DFT results

When monoclinic SnZrO4 (C2/c) is calculated with r2SCAN, the cell volume is 276.0 Å³, the number of formula units Z is 4 and the volume per atom is 11.50 Å³.
We ran PBEsol on tetragonal CdSnPbS3 (I4mm) and found that its cell volume (12 atoms) is 280.5 Å³ and its volume per atom is 23.38 Å³.
When rhombohedral phosphorus pentasulfide (R3) is calculated with r²SCAN+D4, the cell volume (hexagonal axes, Z = 3) is 1267 Å³.
We ran HSE06 on orthorhombic Mg2AsN3 (Cmc21) and found that its cell volume (24 atoms) is 285.8 Å³ and its volume per atom is 11.91 Å³.
We ran r²SCAN+rVV10 on monoclinic SnCu2Te3 (Cc) and found that its cell volume (24 atoms) is 677.5 Å³.
We ran PBEsol on trigonal GaIn2PSb2 (P3m1) and found that its cell volume is 353.0 Å³ and its number of formula units Z is 2.
We ran r2SCAN on triclinic PuNaSiS4 (P-1) and found that its cell volume is 330.1 Å³ and its number of atoms in the cell is 14.
We ran LDA on cubic cadmium selenide (Fm-3m) and found that its cell volume (Z = 4) is 175.2 Å³.
When trigonal Ba2CN2F2 (P-3m1) is calculated with revTPSS, the cell volume (7 atoms) is 141.7 Å³.
When tetragonal W5NbTa4 (P4/mmm) is calculated with WC, the cell volume is 165.9 Å³ and the number of formula units Z is 1.
When orthorhombic Al4P3Sb (Pmm2) is calculated with LDA, the cell volume is 175.1 Å³ and the number of formula units Z is 1.
We ran LDA on VWN2 (P-3m1) and found that its cell volume is 36.28 Å³ and its number of formula units Z is 1.
We ran PET-MAD-S 1.6 (machine-learned potential) on monoclinic PtRaBr2Cl4 (C2) and found that its cell volume (Z = 2) is 467.6 Å³ and its volume per atom is 29.23 Å³.
We ran MACE-MPA-0 (machine-learned potential) on orthorhombic Al4Ti2W3 (C222) and found that its cell volume (18 atoms) is 280.7 Å³.
When cubic indium (Im-3m) is calculated with r2SCAN, the cell volume (2 atoms) is 53.14 Å³ and the volume per atom is 26.57 Å³.
When HfTaNbAu (I4/mmm) is calculated with PET-OMat-S (machine-learned potential), the cell volume (16 atoms) is 301.8 Å³.
When tetragonal CaSrO2 (I41/amd) is calculated with r2SCAN, the cell volume is 248.1 Å³ and the number of formula units Z is 4.
We ran r2SCAN on tetragonal NiPd2Sc3 (P4/mmm) and found that its cell volume is 102.7 Å³ and its number of formula units Z is 1.
We ran r2SCAN on tetragonal VTa2TiC4 (P4/mmm) and found that its cell volume is 83.27 Å³ and its number of atoms in the cell is 8.
When Fe5Co4Pt2Ni3 (P4mm) is calculated with PBE, the cell volume (14 atoms) is 168.8 Å³ and the volume per atom is 12.05 Å³.
We ran MS0 on orthorhombic Bi2CsF7 (Cmmm) and found that its cell volume (Z = 2) is 394.9 Å³ and its volume per atom is 19.74 Å³.
When CsTi8Sb9 (P-6m2) is calculated with r²SCAN+rVV10, the cell volume (Z = 1) is 431.6 Å³ and the volume per atom is 23.98 Å³.
When cubic Au4TiBa3 (I-43m) is calculated with PBEsol, the cell volume (Z = 2) is 436.2 Å³.
We ran r²SCAN+rVV10 on rhombohedral Sb4Te3 (R-3m) and found that its cell volume (hexagonal axes) is 676.0 Å³ and its number of formula units Z is 3.
We ran SOGGA11 on hexagonal GaZnMo4C2 (P-6m2) and found that its cell volume is 108.3 Å³ and its number of formula units Z is 1.
We ran SevenNet-l3i5 (machine-learned potential) on orthorhombic Ga5Ru2Ba (Immm) (remark: doubtful: it relaxed to a cell whose proportions differ from the given one's by over 8%) and found that its cell volume is 358.2 Å³ and its number of formula units Z is 2.
When rock-salt calcium sulfide (Fm-3m) is calculated with revPBE+D3, the cell volume (Z = 4) is 177.1 Å³.
When tetragonal NbSn8Hf7F48 (I4/mmm) is calculated with r²SCAN0, the cell volume is 2682 Å³ and the number of formula units Z is 2.
We ran r²SCAN+rVV10 on triclinic Ga2Br2Cl (P-1) and found that its cell volume (10 atoms) is 277.5 Å³ and its volume per atom is 27.75 Å³.
We ran SevenNet-0 (machine-learned potential) on tetragonal Cu2BaO2 (I41/amd) and found that its cell volume (Z = 4) is 339.8 Å³.
We ran HSE06 on rhombohedral TaCaN2 (R-3m) and found that its cell volume (hexagonal axes) is 143.2 Å³ and its number of formula units Z is 3.
We ran r2SCAN on pyrochlore yttrium pyrogermanate (Fd-3m) and found that its cell volume (Z = 8) is 975.0 Å³.